DFT results

Calculations on Zr on Bi's site in Bi2Te3 in C2/m (site 4i at 0.23 0 0.69, in the growth that favours it most) with r2SCAN+rVV10 with HSE06 band edges yield a formation energy at the VBM for charge state +1 of 0.18 eV, a formation energy at the VBM for charge state 0 of 0.71 eV and a formation energy at the VBM for charge state -1 of 1.65 eV. With r2SCAN with HSE06 band edges, we obtain for F on O's site in columbite-type MgV2O6 in Pbcn (site 8d at 0.1 0.4 0.05, in the growth that favours it most) (remark: further charges may be stable) a formation energy at the VBM for charge state +1 of -2.02 eV and a formation energy at the VBM for charge state 0 of 0.49 eV. Calculations on an Al-on-Si substitution in Be2Si2AsP3 in C2, No. 5 (growth conditions giving the lowest defect formation energy) with r2SCAN with HSE06 band edges yield a formation energy at the VBM for charge state 0 of 1.18 eV and a formation energy at the VBM for charge state -1 of 1.24 eV. With r2SCAN with HSE06 band edges, we obtain for a Cl-on-O substitution in Pb4O(BO3)(PO4) in P21/c, No. 14 (Wyckoff 4e, fractional coordinates (0.21, 0.72, 0.16), defect formation energy minimized over allowed chemical potentials) (remark: further charges may be stable) a formation energy at the VBM for charge state +1 of -0.75 eV, a formation energy at the VBM for charge state 0 of 2.50 eV and a formation energy at the VBM for charge state -1 of 4.91 eV.